crystal  symmetry  case  method  remark  result  measured
Na8LiC3N15  Pm-3m  -  r2SCAN meta-GGA  -  ρ 2.07 g/cm3; E_hull (compound itself excluded from the hull) 21 meV/atom; E_coh 4.26 eV atom⁻¹  -
Cs2Se  Fdd2  -  r2SCAN+rVV10  -  ρ 4.14 g/cm3  Cs2Se (phase not stated): density 4.39 g/cm³ (pycnometric)
Pb2Os5Na3  P-3m1  -  r2SCAN meta-GGA  -  ρ 11.03 g/cm3; E_hull (compound itself excluded from the hull) 89 meV/atom; E_coh 4.99 eV atom⁻¹; density of states at the Fermi energy 0.52 per eV per atom  -
WCs6As4  P-43m  -  r2SCAN meta-GGA  -  ρ 3.66 g/cm3; E_hull (compound itself excluded from the hull) 217 meV/atom; E_coh 2.49 eV atom⁻¹  -
Ga2CuTi6  P-62m  -  r2SCAN meta-GGA  -  ρ 5.59 g/cm3  -
W3Er2O12  Ia-3d  -  PBE0  -  ρ 5.53 g/cm3; E_hull (compound itself excluded from the hull) 58 meV/atom  -
MoYSbO7  P21/c  -  r2SCAN+rVV10  -  ρ 5.57 g/cm3; E_hull (compound itself excluded from the hull) 17 meV/atom; E_coh 5.75 eV atom⁻¹  -
Nb4Ta2Hf  I4/mmm  -  r2SCAN meta-GGA  -  ρ 11.61 g/cm3; E_hull (compound itself excluded from the hull) 47 meV/atom; E_coh 6.81 eV atom⁻¹; density of states at the Fermi energy 1.45 per eV per atom  -
CoHf  Immm  -  r2SCAN meta-GGA  -  ρ 12.5 g/cm3  -
VMnO3  P-1  -  r2SCAN+U  -  ρ 4.82 g/cm3; E_hull (compound itself excluded from the hull) 11 meV/atom  -
Sr2Ca2SbBiSe  I4mm  -  HSE06 hybrid DFT  -  ρ 4.460 g/cm3; average nearest-neighbor distance 2.980 angstrom; unit-cell edge length a 5.342 angstrom; cell parameter along the c axis 17.36 angstrom; mean first-shell distance at the Sr site 3.743 angstrom  -
Al3Hf  I4/mmm  -  r2SCAN meta-GGA  -  ρ 6.40 g/cm3; E_hull (compound itself excluded from the hull) 9 meV/atom; E_coh 4.71 eV atom⁻¹; density of states at the Fermi energy 0.26 per eV per atom  -
AuBaO2  C2/m  -  r2SCAN meta-GGA  -  ρ 8.42 g/cm3; E_hull (compound itself excluded from the hull) 54 meV/atom; E_coh 4.42 eV atom⁻¹  -
PbZnAsSb  Cc  -  r2SCAN meta-GGA  -  ρ 6.562 g/cm3; average nearest-neighbor distance 2.579 angstrom; unit-cell edge length a 8.736 angstrom; cell parameter along the b axis 8.738 angstrom; cell parameter along the c axis 7.598 angstrom; conventional unit cell angle β 125.0 deg  -
Ni24Fe3Ge5  Pm-3m  -  r2SCAN meta-GGA  -  ρ 9.16 g/cm3; E_hull (compound itself excluded from the hull) 27 meV/atom; E_coh 4.71 eV atom⁻¹; density of states at the Fermi energy 0.65 per eV per atom  -
Ti4LaSr3O12  Amm2  -  r2SCAN+U  -  ρ 5.42 g/cm3  -
GaScMnS4  Pnma  -  r2SCAN meta-GGA  -  ρ 3.41 g/cm3; E_hull (compound itself excluded from the hull) 14 meV/atom; E_coh 4.53 eV atom⁻¹  -
MnLaF6  C2/c  -  r2SCAN+U  -  ρ 5.13 g/cm3  -
GaPd7  Fm-3m  -  r2SCAN meta-GGA  -  ρ 11.46 g/cm3; E_hull (compound itself excluded from the hull) 25 meV/atom; E_coh 4.18 eV atom⁻¹; density of states at the Fermi energy 1.35 per eV per atom  -
Ca2LiAsO  P4/mmm  -  HSE06 hybrid DFT  -  ρ 3.301 g/cm3; average nearest-neighbor distance 2.374 angstrom; unit-cell edge length a 4.685 angstrom; cell parameter along the c axis 4.079 angstrom; mean bond length between the As site and its 12 nearest neighbours 3.175 angstrom  -
amorphous Si0.86Mg0.14O1.35N0.34  -  -  r2SCAN+rVV10  a learned potential made the glass  mass density 2.57 g/cm3  -
B2 RhFe  Pm-3m  -  r2SCAN meta-GGA  -  ρ 9.85 g/cm3; E_hull (compound itself excluded from the hull) -33 meV/atom; E_coh 5.28 eV atom⁻¹; density of states at the Fermi energy 0.85 per eV per atom  -
Cu2AgBr4  I-4  -  r2SCAN meta-GGA  -  ρ 4.886 g/cm3; average nearest-neighbor distance 2.448 angstrom; unit-cell edge length a 5.866 angstrom; cell parameter along the c axis 10.96 angstrom; mean bond length between the Br site and its 3 nearest neighbours 2.499 angstrom  -
In2AuCuPt4  P4/nmm  superlattice with 2/2 periodicity  r2SCAN meta-GGA  -  ρ 16.31 g/cm3; average nearest-neighbor distance 2.788 angstrom; unit-cell edge length a 4.114 angstrom; cell parameter along the c axis 15.29 angstrom; average distance from Cu to its 12 nearest neighbors 2.807 angstrom; average distance from Au to its 12 nearest neighbors 2.877 angstrom  -